DFT results

Calculations on CrMoW₂ in P4/mmm with DFT-r2SCAN yield a calculated energy band gap of 0.00 eV.

With HSEsol, we obtain for MnTi₃Ta₂ in R-3m a calculated energy band gap of 0.00 eV.

With DFT-HSE06, we obtain for AlZnCs₂As₂Br in I-4m2 a calculated energy band gap of 1.16 eV.

Calculations on MgZrN2 in R-3m with DFT-HSE06 yield a calculated energy band gap of 2.04 eV.

Calculations on NaCo₂(SO₃)₂(OH)·H₂O in P-1 with DFT-HSE06 yield a calculated energy band gap of 4.49 eV.

Calculations on La4IrGe2 in C2/m with DFT-r2SCAN yield a calculated energy band gap of 0.00 eV.

With TM, we obtain for Sn₂CSi₅ in P-42m a calculated energy band gap of 0.00 eV.

With DFT-HSE06, we obtain for CaFeVP₄O₁₄ in P1 a calculated energy band gap of 2.58 eV.